Sc2CrVO6 in R3; HSE06; electronic contribution to the dielectric constant: 4.67; refractive index: 2.16; optical birefringence: 0.047; reflectivity below the band gap: 0.135; high-frequency polarizability α∞: 14.1 Å³ per formula unit
Ba3Sb2O6 in P-1; HSE06; electronic contribution to the dielectric constant: 3.67; refractive index: 1.92; optical birefringence: 0.053; reflectivity below the band gap: 0.099; high-frequency polarizability α∞: 25.2 Å³ per formula unit
In2GaF5 in C2/c; r2SCAN and r2SCAN+rVV10; electronic contribution to the dielectric constant: 3.91; ε_ion: 17.7; refractive index: 1.98; optical birefringence: 0.264; reflectivity below the band gap: 0.108; high-frequency polarizability α∞: 15.6 Å³ per formula unit
Ba2LaBiO6 in R-3; r2SCAN; electronic contribution to the dielectric constant: 4.45; ε_ion: 22.0; refractive index: 2.11; optical birefringence: 0.034; reflectivity below the band gap: 0.127; high-frequency polarizability α∞: 21.8 Å³ per formula unit
Ca3BN3 in P4/mmm; r2SCAN; electronic contribution to the dielectric constant: 4.88; ε_ion: 10.8; refractive index: 2.21; optical birefringence: 0.364; reflectivity below the band gap: 0.142; high-frequency polarizability α∞: 13.7 Å³ per formula unit
Bi2ZnO4 in C2/m; HSE06; electronic contribution to the dielectric constant: 5.14; refractive index: 2.27; optical birefringence: 0.286; reflectivity below the band gap: 0.150; high-frequency polarizability α∞: 14.3 Å³ per formula unit
CaLaMgNbO6 in Cm; r2SCAN; electronic contribution to the dielectric constant: 4.36; ε_ion: 31.5; refractive index: 2.09; optical birefringence: 0.040; reflectivity below the band gap: 0.124; high-frequency polarizability α∞: 15.5 Å³ per formula unit
CaLaCrVO6 in Pc; r2SCAN+U and HSE06; electronic contribution to the dielectric constant: 5.25; ε_ion: 21.9; refractive index: 2.29; optical birefringence: 0.068; reflectivity below the band gap: 0.154; high-frequency polarizability α∞: 15.8 Å³ per formula unit